DFT results

CaLaZn$_2$Ga$_2$ (P-3m1, No. 164) by r2SCAN meta-GGA => E$_f$ -0.56 eV/atom
AgAl$_5$Te$_8$ (P-42m, No. 111), temp. 600 K by r²SCAN+rVV10 => frequency at which the normalised accumulated lattice thermal conductivity reaches 50% 32 cm-1, frequency at which the normalised accumulated lattice thermal conductivity reaches 90% 80 cm-1
Ge$_3$C (P-3m1, No. 164) by r2SCAN meta-GGA => E$_f$ 0.55 eV/atom
MgB$_9$N (R-3m, No. 166), interstitial hydrogen atom (H$_{i}$) by r²SCAN, against HSE06's band edges => donor level below the CBM 0.67 eV, deepest defect transition level, from the nearer of the VBM and CBM 0.67 eV, energy of the defect's acceptor level (E$_{VBM}$ = 0) 1.70 eV, formation energy of interstitial H⁺ with the Fermi level at the valence band maximum 0.96 eV
IrCo (Fddd, No. 70) by r²SCAN+rVV10 => average volume per atom 12.5 A^3/atom
SmPt2Si2 (P4/nmm) by r2SCAN meta-GGA => absorptive part of the interband relative permittivity at 0.5 eV 44, absorptive part of the interband relative permittivity at 0.75 eV 27, absorptive part of the interband relative permittivity at 1 eV 23, absorptive part of the interband relative permittivity at 1.25 eV 22, absorptive part of the interband relative permittivity at 1.5 eV 16, absorptive part of the interband relative permittivity at 2 eV 9.8
La$_2$PdAl$_7$ (P-4m2, No. 115) by r2SCAN meta-GGA => La 5d electron count per atom (filled states) 2.3, La 5d-band center vs. E$_F$ (occupied states) -2.20 eV, La 4f electron count per atom (filled states) 0.1, La 4f-band center vs. E$_F$ (occupied states) -1.67 eV, Pd 4d electron count per atom (filled states) 9.3, Pd 4d-band center vs. E$_F$ (occupied states) -3.41 eV
Li6Sn2O7 (P-1) by r²SCAN shifted to the HSE06 gap => index of refraction at 589 nm for light polarized 42° from the c-axis 1.76, refractive index at 589 nm in a direction 44° from the a axis 1.78, 589 nm refractive index along an indicatrix axis inclined at 15° to b 1.79
ZrSnPtS$_6$ (P3m1, No. 156), under biaxial strain of +0.5% in the (0001) plane by r²SCAN+D3(BJ) => electron effective mass m* 0.60 m0
Cd$_4$Se$_2$STe (I-42m, No. 121) by DFT (PBEsol) => E$_f$ -0.52 eV/atom
Cs3Mo2O7Br (P63/mmc) by r2SCAN meta-GGA => single-axis rms displacement u$_{rms}$ (Cs, 298 K) 0.152 angstrom, single-axis rms displacement u$_{rms}$ (Mo, 298 K) 0.124 angstrom, single-axis rms displacement u$_{rms}$ (O, 298 K) 0.169 angstrom, single-axis rms displacement u$_{rms}$ (Br, 298 K) 0.189 angstrom
Mg$_2$(SeO$_3$)F$_2$ (Pnma, No. 62), fluorine antisite on the oxygen site (F$_{O}$), 4c position, (x, y, z) = (0.16, 0.25, 0.1) by HSE06 hybrid DFT => (+1/0) defect level above the top of the valence band 2.52 eV, donor ionization energy (+1/0) 4.29 eV, acceptor ionization energy (0/−1) 4.27 eV, (0/−1) defect level below the bottom of the conduction band 2.54 eV
CeHf2N4 (Cmcm) by r²SCAN+rVV10 => modulus of rigidity 126 GPa, E 318 GPa
Sr$_2$ScAlO$_5$ (Cmc2$_1$, No. 36) by r2SCAN meta-GGA => calculated direct band gap 4.57 eV
FeTe2O5 (Pna21) by r²SCAN+U => average Bader volume of Fe 9.9 Å³, average Bader volume of Te 17.6 Å³, average Bader volume of O 15.0 Å³
NiCr$_2$Se$_4$ (C2/m, No. 12), temp. 600 K by r2SCAN meta-GGA => κ$_{ph}$ 2.2 W/(m K), isotopically pure κ$_{ph}$ 2.2 W/(m K), κ$_{lat}$ (grain size 100 nm) 1.9 W/(m K), lattice thermal diffusivity 1.0 mm²/s, constant-volume heat capacity 2.17 MJ/(m³ K), C$_v$-weighted anharmonic phonon linewidth as % of frequency 3.2
TiAl(101) on Hf-ended SrHfO3(010) (orthorhombic perovskite structure) by r²SCAN+rVV10 with HSE06 band edges => electron barrier height 1.88 eV
Sr$_3$Ga$_2$Ge$_2$ (Immm, No. 71) by r2SCAN meta-GGA => E$_f$ -0.70 eV/atom
Mg$_3$TaIr$_4$ (P4/mmm, No. 123) by r2SCAN meta-GGA => real permittivity ε′ at 633 nm 6.9, Im(ε) at 633 nm 21
C$_{12}$H$_{20}$N$_2$O$_6$ (P-1, No. 2) by r²SCAN+rVV10 => elastic stiffness C44 10.8 GPa, elastic stiffness C55 13.6 GPa, elastic stiffness C66 18.7 GPa, elastic stiffness C14 6.6 GPa, elastic stiffness C15 2.0 GPa, elastic stiffness C16 9.8 GPa
Ra$_2$MgNpO$_6$ (Fm-3m, No. 225) by r²SCAN+U => absolute value of the spin moment μ$_S$ at the Np site (SOC included) 0.98 Bohr magnetons
ScPdAuZn (F-43m) by r2SCAN meta-GGA => average volume per atom 16.5 A^3/atom
BaSbBiO$_6$ (P312, No. 149) by r²SCAN+D3(BJ)-ATM => static ε$_r$ 10.3
chalcopyrite CdGeP2 (I-42d), P vacancy, in the growth that favours it most by r²SCAN with HSE06 band edges => E$_f$(q = -3, E$_F$ = E$_{VBM}$) 5.97 eV